Simulation summary

With r²SCAN with HSE06 band edges, we obtain for a F_O center in KTP-type RbTiO(PO4) (site 4a at 0.22 0.55 0.68, in the growth that favours it most) a ΔEf(q = +1) with the Fermi energy at the VBM of -3.85 eV, a ΔEf(q = 0) with the Fermi energy at the VBM of 0.11 eV and a ΔEf(q = -1) with the Fermi energy at the VBM of 5.60 eV.
With EAM (force field), we obtain for TiPtAl2 (P4/mmm) (remark: doubtful: it relaxed to a cell whose proportions differ from the given one's by over 8%; without LO-TO splitting) a highest-frequency Γ mode without LO–TO splitting of 302 cm-1.
Calculations on RuWO5 (Amm2) with LAK (remark: doubtful: it includes the strain energy of another functional's geometry) yield an enthalpy of formation of -1.80 eV/atom.
With r²SCAN+rVV10, we obtain for C14H22O4 (P-1) a NN H–O separation of 0.99 angstrom, a NN C–H separation of 1.08 angstrom and a NN C–O separation of 1.23 angstrom.
Calculations on a Ta_Se center in AgAlSe2O8 (C2/m) (1 in 8) with r2SCAN yield a substitutional energy of -6.44 eV.
With r²SCAN with spin–orbit coupling, we obtain for C14H12O2 (P-1) a bandgap (r2SCAN, SOC included) of 3.40 eV.
Calculations on Sr2IrPd3Ge4 (P-4m2) with r2SCAN (remark: metallic, and in good metals electrons carry most of the heat) yield a bulk-to-shear modulus ratio of 2.93, a longitudinal sound velocity vL of 4.13 km s⁻¹, a transverse wave speed cT of 2.00 km s⁻¹, an average elastic wave velocity vm of 2.25 km s⁻¹, a T_Debye of 249 K and a lower limit of lattice thermal conductivity of 0.63 W m-1 K-1.
With PBEsol, we obtain for Ti3NbIn2N2 (P3m1) a rigidity modulus of 91 GPa and a Young's modulus (Y) of 229 GPa.
With r2SCAN, we obtain for YIrPdIn (F-43m) a ħω_p of 5.40 eV, a Fermi-surface rms average of vF of 6.82 ×10⁵ m/s and an electrical resistivity times electron MFP of 11.7 ×10⁻¹⁶ Ω m².
With PBEsol, we obtain for Ga2Se2Te (I41md) (-1% uniaxial strain along [001]) a calculated minimum direct band gap of 1.746 eV.
Calculations on mobile electrons in Ba2SrGa2As4 (C2/m) with HSE06 with spin–orbit coupling yield a Seebeck coefficient S at T = 600 K and doping concentration 1e+18 cm⁻³ of -338 uV/K, a Seebeck coefficient S at T = 600 K and doping concentration 1e+19 cm⁻³ of -356 uV/K, a Seebeck coefficient S at T = 600 K and doping concentration 1e+20 cm⁻³ of -175 uV/K and a Seebeck coefficient S at T = 600 K and doping concentration 1e+21 cm⁻³ of -23 uV/K.
Calculations on Hf3ZrC2N2 (P4mm) with r2SCAN yield a crystal density of 11.57 g/cm³, an average nearest-neighbor distance of 2.261 angstrom, a lattice parameter a of 3.248 angstrom, a lattice parameter c of 9.238 angstrom and an average nearest-neighbor distance at the 6-coordinate Zr site of 2.298 angstrom.
Calculations on Sc5Pt4Li (P4/mmm) (-2.4% biaxial strain in the (001) plane, other dimensions held) with LDA yield a DOS near EF (about ±0.2 eV) of 0.814 states/eV per atom.
Calculations on MnPdAuZn (I-4m2) with r²SCAN with spin–orbit coupling yield a spin part of the magnetisation of 0.84 T.
Calculations on RbNaCdTe2 (Cm) with DD-RSH-CAM yield a calculated band gap of 2.40 eV.
With HSE06, we obtain for K3BS3 (P21/c) a calculated smallest direct gap of 3.83 eV.
With r²SCAN+rVV10, we obtain for K2IBr (R-3m) a vibrational free energy at 50 K of 14 meV/atom, a vibrational free energy at 100 K of 5 meV/atom, a vibrational free energy at 200 K of -28 meV/atom, a vibrational free energy at 298 K of -73 meV/atom, a vibrational free energy at 600 K of -257 meV/atom and a vibrational free energy at 1000 K of -560 meV/atom.
With r²SCAN+rVV10, we obtain for Au(111) on V2C(111) (ζ-Fe2N structure) an interface separation energy of 2.83 J m⁻², a work of adhesion (capped at twice the metal surface energy) of 2.45 J m⁻², a Young contact angle θY of 0 degrees and a metal–substrate distance of 1.55 angstrom.
With r²SCAN+rVV10, we obtain for Ba3Bi4 (Cmcm) an enthalpy of formation of -0.98 eV/atom.
Calculations on Pd2Ag8Au (C2/m) with r2SCAN yield a worst-axis ρ0λ of 11.8 ×10⁻¹⁶ Ω m².
With LDA, we obtain for C7H3F2N (P21/m) (remark: doubtful) a hole conductivity effective mass (directional harmonic mean) of 3.113 m_e.
With PET-MAD-S 1.6 (machine-learned potential), we obtain for CdZn4Se4Te (R3m) a frequency of the lowest Γ-point optical mode (negative values denote imaginary frequencies) of 27.07 cm-1.
With r²SCAN+rVV10, we obtain for Sr5Mg2Sb5F (Cmcm) a bulk modulus B0 of 41 GPa.
Calculations on P63/mmc BN(0001) on P-6m2 GaSe(0001) with r²SCAN+rVV10 yield a work of separation per unit area of 0.292 J m⁻², a shortest interatomic distance across the interface of 3.47 angstrom and a dipole-induced potential shift at the interface of -0.186 eV.